IrPdZn4 in No. 12 by r2SCAN => real part ε_1 of the complex permittivity for 633 nm light -7.4, imaginary part of the dielectric constant at a wavelength of 633 nm 13
ordered Zn0.5Hg0.5Se in No. 115 by r2SCAN => ΔE_f -0.52 eV/atom
GaInS3 in No. 36 by r2SCAN+rVV10 => ΔE_f -0.87 eV/atom
S4SiY5 in No. 87 by PBEsol => ΔE_f -1.93 eV/atom
BeCs2I4 in No. 62, (001) slab by r2SCAN+rVV10 => depth of the conduction band minimum below the vacuum level in semilocal DFT 1.08 eV, VBM depth below vacuum (semi-local functional) 5.66 eV
MgCdSi2P4 in I-4, (110) surface, ending in P over MgSi, from the bulk band edges by HSE06 => E_vac − E_CBM 3.72 eV
AlH6LiMg in No. 150 by r2SCAN => lattice vibrational free energy at 50 K 152 meV/atom, lattice vibrational free energy at 100 K 151 meV/atom, lattice vibrational free energy at 200 K 148 meV/atom, lattice vibrational free energy at 298 K 141 meV/atom, lattice vibrational free energy at 600 K 96 meV/atom, lattice vibrational free energy at 1000 K -4 meV/atom
AgAsCu2S4 in No. 121 by r2SCAN => high-frequency dielectric constant ε_∞ (r2SCAN) 12.05
C7H4N3OTl in No. 2 by r2SCAN+rVV10 => exfoliation energy normalised by in-plane area 16.1 meV/Å², energy per atom required to isolate a layer from the bulk 17 meV/atom, depth of the monolayer valence band maximum below the vacuum level 4.54 eV
KSe4TlW in No. 11 by r2SCAN+rVV10 => cell volume per atom 31.0 Å³/atom
TiSi2 in contact with 6H-SiC(000-1) by r2SCAN with HSE06 band edges (remark: this method failed its lab check) => Φ_Bn 1.37 eV, Φ_Bp 1.54 eV
IrNb3S6 in No. 182 by r2SCAN => wavelength of the reflectance dip 400 nm, reflectance at the local minimum of the reflection spectrum 35 %
IrO8RhSr2 in No. 5 by r2SCAN => density of states within about 0.4 eV of the Fermi energy 0.766 states/eV per atom, formation energy referenced to the C2/c phases of SrIrO4 and SrRhO4 14.87 meV/atom
BrO2Rb2 in No. 12 by r2SCAN+rVV10 => elastic constant C44 9.8 GPa, elastic constant C55 14.3 GPa, elastic constant C66 5.9 GPa, elastic constant C15 -3.0 GPa, elastic constant C25 3.3 GPa, elastic constant C35 0.8 GPa
BaYbPBr in R3m by r2SCAN+rVV10 => real part ε_1 of the complex permittivity for 633 nm light 6.6, imaginary part of the dielectric constant at a wavelength of 633 nm 2.1
Al2FeLu in No. 63 by PBEsol => compression modulus 98 GPa